{"compound": "cubic TiC (100) contact on orthorhombic Te2SO7 (010)", "method": "r²SCAN+rVV10 with HSE06 band edges", "remark": "this method failed a lab check: a barrier's change between two metals on one substrate", "electron barrier [eV]": 0.383, "hole barrier [eV]": 4.44}
{"compound": "face-centered cubic Pt (111) contact on cubic KBr (100)", "method": "r²SCAN+rVV10 with HSE06 band edges", "remark": "this method failed a lab check: a barrier's change between two metals on one substrate", "electron barrier [eV]": 2.73, "hole barrier [eV]": 2.78}